First-principles data

When AlFeSr2O6 (space group Fm-3m) is calculated with r2SCANh, the unit cell volume (40 atoms) is 425.2 Å³.
When Ti5Sb3 (space group I4/mcm) is calculated with DFT-r2SCAN, the cell volume V is 597.8 Å³, the number of formula units Z is 4 and the volume per atom is 18.68 Å³.
We ran DFT-r2SCAN on CrFeSr2AsO3 (space group P4/nmm) and found that its cell volume is 244.2 Å³ and its number of formula units Z is 2.
We ran DFT-r2SCAN on sulvanite-type Cu3TaSe4 (space group P-43m) and found that its cell volume is 181.4 Å³ and its number of formula units Z is 1.
When AgLiS (space group Pmn2_1) is calculated with MS1, the unit cell volume is 105.9 Å³ and the number of atoms in the cell is 6.
When NiCuGe3O8 (space group Cm) is calculated with PET-OMat-S (machine-learned potential), the unit cell volume is 278.6 Å³ and the number of atoms in the cell is 26.
We ran DFT-PBEsol on CuCNS (space group Cmc2_1) and found that its unit cell volume (Z = 4) is 264.8 Å³.
We ran DFT-r2SCAN on NbTaC2 (space group P-6m2) and found that its cell volume V is 52.44 Å³ and its number of formula units Z is 1.
We ran DFT-PBEsol on In2ZrCl6 (space group P-3m1) and found that its conventional cell volume (9 atoms) is 249.3 Å³.
When SnMgO3 (space group Imma) is calculated with rigid-ion Morse (force field), the cell volume V is 227.2 Å³, the number of atoms in the cell is 20 and the volume per atom is 11.36 Å³.
When NbN (space group I4_1md) is calculated with DFT-r2SCAN, the unit cell volume (Z = 4) is 86.94 Å³ and the volume per atom is 10.87 Å³.
When Zn2Pd (space group P-3m1) is calculated with vdW-DF3-opt2, the unit-cell volume is 43.53 Å³ and the number of formula units Z is 1.
When BiSbSi2O7 (space group C2) is calculated with DFT-r2SCAN, the conventional cell volume is 297.6 Å³, the number of formula units Z is 2 and the volume per atom is 13.53 Å³.
When ZnCdSSe (space group Pm) is calculated with PET-OMAD-S (machine-learned potential), the unit cell volume is 187.3 Å³ and the number of formula units Z is 2.
When SnZn2S4 (space group I-42m) is calculated with SG4, the conventional cell volume is 304.6 Å³, the number of formula units Z is 2 and the volume per atom is 21.75 Å³.
We ran HSE06+D3 on LaHBrI (space group R3m) and found that its cell volume V (hexagonal axes) is 338.8 Å³ and its number of formula units Z is 3.
When RuMgO3 (space group C2/c) is calculated with DFT-PBE, the unit cell volume is 469.7 Å³ and the number of formula units Z is 8.
When Al3Sc2La3O12 (space group Ia-3d) is calculated with DFT-HSE06, the cell volume (Z = 8) is 2051 Å³.
We ran DFT-PBEsol on AuSr2As (space group R-3m) and found that its conventional cell volume (hexagonal axes, Z = 3) is 370.7 Å³.
When Ac4O5S (space group P-3m1) is calculated with r2SCAN+rVV10, the cell volume is 199.2 Å³, the number of formula units Z is 1 and the volume per atom is 19.92 Å³.
We ran DFT-r2SCAN on Zn7Ir3 (space group C2/m) and found that its unit cell volume (Z = 2) is 272.7 Å³ and its volume per atom is 13.64 Å³.
When simple cubic Sb is calculated with PET-OMAD-S (machine-learned potential), the volume of the conventional unit cell (1 atom) is 28.68 Å³.
We ran DFT-PBE on W2GeSiO8 (space group Pmmm) and found that its unit cell volume is 124.4 Å³ and its number of formula units Z is 1.
We ran optB86b-vdW on galena (PbS) (space group Fm-3m) and found that its volume of the conventional unit cell (8 atoms) is 210.2 Å³.